First-principles data

| crystal | symmetry | theory | result |
|---|---|---|---|
| K<sub>4</sub>Cr<sub>3</sub>F<sub>12</sub> (potassium chromium fluoride) | P4/mmm | PBE | volume of the conventional unit cell 281.2 Å³; number of atoms in the cell 19; volume per atom 14.80 Å³ |
| PtPdSeS3 | Cm | r2SCAN+D3(BJ) | volume of the conventional unit cell (12 atoms) 242.6 Å³; volume per atom 20.22 Å³ |